Calculated properties

DFT-r2SCAN run on NaScTe2 (R-3m) finished: high-frequency relative permittivity = 7.98
DFT-r2SCAN run on LiNaF2 (No. 115) finished: high-frequency relative permittivity = 1.75
DFT-r2SCAN run on Be2VO3F3 (C2) finished: high-frequency relative permittivity = 2.59, lowest optical phonon frequency at Γ = 34 cm-1, highest phonon frequency at Γ with the non-analytical term correction = 1104 cm-1
DFT-r2SCAN run on BiKCs2Cl6 (No. 148) finished: high-frequency relative permittivity = 2.80
DFT-r2SCAN run on CaKBO3 (No. 12) finished: high-frequency relative permittivity = 2.75, lowest optical phonon frequency at Γ = 85 cm-1, highest phonon frequency at Γ with the non-analytical term correction = 1331 cm-1
DFT-r2SCAN run on BaLiF3 (No. 221) finished: high-frequency relative permittivity = 2.50, lowest optic-mode frequency ω_opt,min = 138 cm-1, highest phonon frequency at Γ with the non-analytical term correction = 501 cm-1
DFT-r2SCAN run on Sc2(CN2)3 (R-3c) finished: high-frequency relative permittivity = 4.33, lowest optical phonon frequency at Γ = 77 cm-1, highest phonon frequency at Γ with the non-analytical term correction = 2275 cm-1
DFT-r2SCAN run on Al2Ba3As4 (No. 62) finished: high-frequency relative permittivity = 8.45, lowest optical phonon frequency at Γ = 41 cm-1, highest phonon frequency at Γ with the non-analytical term correction = 369 cm-1, average frequency of the IR-active modes = 84 cm-1